First-principles data

| compound | symmetry | functional | remark | result |
|---|---|---|---|---|
| monoclinic RhSbS4 | C2/m | HSE06 + SOC | - | undoped Seebeck coefficient (best conducting, 900 K) 780 μV/K; undoped Seebeck coefficient (second, 900 K) 117 μV/K; undoped Seebeck coefficient (third, 900 K) -354 μV/K |
| orthorhombic CuHg2AlTe4 | Pmn2_1 | r²SCAN + SOC | The undoped crystal's own electrons and holes change the coefficient by 10 μV/K or more up to 10¹⁸ per cm³ at 600 K and up to 10¹⁹ at 900 K, and the second set's often at heavier doping and lower temperature too. Those values, of which some even have their sign reversed, hang on the gap, and on giving electrons and holes the same relaxation time. r2SCAN usually makes a gap too narrow. HSE06 gives these bands a gap of 0.80 eV | undoped Seebeck coefficient (300 K) -478 μV/K; undoped Seebeck coefficient (600 K) -261 μV/K; undoped Seebeck coefficient (900 K) -191 μV/K |